First-principles data

| Crystal | Symmetry | Functional | Result |
|---|---|---|---|
| Sr₂VS₄ | Pnma, orthorhombic | r²SCAN | V 3d PDOS per atom integrated over occupied states 3.7; occupied V 3d band centre relative to EF -3.29 eV; S 3p PDOS per atom integrated over occupied states 5.0; occupied S 3p band centre relative to EF -3.42 eV |
| CaMn₅I₁₂ | C2/m, monoclinic | r²SCAN+U+rVV10 | Mn 3d PDOS per atom integrated over occupied states 5.3; occupied Mn 3d band center relative to the valence band maximum -3.87 eV; I 5p PDOS per atom integrated over occupied states 5.5; occupied I 5p band center relative to the valence band maximum -1.88 eV |
| Cu₁₃Ge₃MoS₁₆ | P4̄3n, cubic | r²SCAN | Cu 3d PDOS per atom integrated over occupied states 9.7; occupied Cu 3d band centre relative to EF -2.29 eV; Ge 4s PDOS per atom integrated over occupied states 1.3; occupied Ge 4s band centre relative to EF -10.60 eV; Ge 4p PDOS per atom integrated over occupied states 2.2; Mo 4d PDOS per atom integrated over occupied states 5.3 |
| Ca₂MgPd₄As₃ | P4̄m2, tetragonal | r²SCAN | Pd 4d PDOS per atom integrated over occupied states 9.4; occupied Pd 4d band centre relative to EF -3.38 eV; As 4s PDOS per atom integrated over occupied states 1.7; occupied As 4s band centre relative to EF -11.56 eV; As 4p PDOS per atom integrated over occupied states 4.1; occupied As 4p band centre relative to EF -3.66 eV |